First-principles data

Compound	Symmetry	System	Method	Remark	Result	experimental value
Zr2Ni2GaSb	I-42d	electrons	r²SCAN + spin-orbit coupling	The undoped crystal's own electrons and holes change the coefficient by 10 μV/K or more up to 10¹⁸ per cm³ at 600 K and up to 10¹⁹ at 900 K, and the second set's often at heavier doping and lower temperature too. Those values hang on the gap, and on giving electrons and holes the same relaxation time. HSE06 gives these bands a gap of 0.71 eV	highest power factor over relaxation time (300 K) 16 ×10¹⁰ W/(m K² s); highest power factor over relaxation time (600 K) 38 ×10¹⁰ W/(m K² s); highest power factor over relaxation time (900 K) 64 ×10¹⁰ W/(m K² s)	-
TlPuTeO6	Ima2	-	r²SCAN+U	-	energy above hull 96 meV/atom; density 7.22 g/cm³	-
BaSn2AsN	C2221	-	r2SCAN	-	volume 28 Å³ per atom	-
C18H14O2S2	P-1	at 1 GPa	SCC-DFTB+LJ (tight binding)	-	calculated smallest direct gap 1.319 eV	-
MgCd2Te3	P21	-	HSE06	-	calculated widest gap near the Fermi level 2.088 eV; calculated gap between filled and empty levels 2.088 eV	-
SrZr(PO4)2	P-1	-	r2SCAN	-	elastic constant (C44) 39.5 GPa; elastic constant (C55) 48.8 GPa; elastic constant (C66) 69.2 GPa; elastic constant (C14) -13.1 GPa; elastic constant (C15) -1.4 GPa; elastic constant (C16) 16.5 GPa	-
NbMn2	Fd-3m	-	r2SCAN	-	nearest neighbours (Mn–Mn) 2.50 Å; nearest neighbours (Nb–Mn) 2.93 Å	-
intermetallic SrMgPt2In	I-4m2	-	r2SCAN	-	states at the Fermi level per eV per atom of its element (Sr 4d) 0.34; states at the Fermi level per eV per atom of its element (Pt 5d) 0.23; states at the Fermi level per eV per atom of its element (In 5s) 0.087; states at the Fermi level per eV per atom of its element (In 5p) 0.57	-
C14 HfOs2	-	-	r2SCAN	-	states at the Fermi level per eV per atom of its element (Hf 5d) 0.65; states at the Fermi level per eV per atom of its element (Os 5d) 0.85	-
LiTaSiO5	P2_1/c	-	r2SCAN	-	elastic constant (C46) 1.2 GPa	-
strontium yttrium platinum arsenide SrYPt2As2	P6_3/mmc	-	r2SCAN	-	field gradient Vzz (Sr) -2.17 ×10²¹ V/m²; field gradient's asymmetry (Sr) 0.00; quadrupole coupling size (Sr) 16.0 MHz; highest NQR line (Sr) 2.67 MHz; field gradient Vzz (Y) -0.28 ×10²¹ V/m²; field gradient's asymmetry (Y) 0.00	-
lanthanum vanadium oxide LaVO4	I4_1/a	-	PBEsol	-	shear modulus (Hill average) 47.16 GPa; Young's modulus (Hill average) 126.8 GPa; elastic constant C11 199.3 GPa; elastic constant C12 115.9 GPa; elastic constant C13 101.5 GPa	-
Na2Li2TiS2O2	C2/m	pressurized to 16 GPa	PBEsol	-	reflectance at 589 nm 24.28 %; refractive index at 589 nm 2.686; extinction coefficient at 589 nm 0.777; refractive index at 193 nm 2.371; extinction coefficient at 193 nm 1.284	-
silver indium selenide AgInSe2	P4_2/m	-	DD-r²SCANH	-	calculated band gap 4.0 eV	AgInSe2 (I-42d): band gap = 1.18 eV
intermetallic Fe2RhPd3	Cmmm	-	r2SCAN	-	absorption of a small sphere in water (400 to 700 nm) 12 μm²/μm³; absorption of a small sphere in water (700 to 1350 nm) 3.6 μm²/μm³	-
C3H4AgN3	Pna2_1	-	r²SCAN+rVV10	-	hydrostatic bulk modulus 24.2 GPa	-